Computed values

Formula, Symmetry, Functional, Result
Pu2Pt2Sn, No. 127, PET-OMat-S (machine-learned potential), lowest optical phonon at the zone centre (negative if imaginary) 49.90 cm⁻¹
C20H20Cl2N2O4, No. 2, r2SCAN+rVV10, mean Bader charge (C) 0.28 e; mean Bader charge (H) 0.13 e; mean Bader charge (O) -1.21 e; mean Bader charge (N) -1.38 e; mean Bader charge (Cl) -0.29 e
HfTa2C3, No. 71, PBEsol + SOC, superconducting gap 0.59 meV; gap spread 24 %; London penetration depth 37 nm; coherence length 180 nm; Sommerfeld coefficient with phonon enhancement 6.4 mJ/(K² mol of formula units); states of both spins at Fermi level 0.28 per eV per atom
Hg3Zn4Se7, No. 119, r²SCAN, volume 25.4 Å³/atom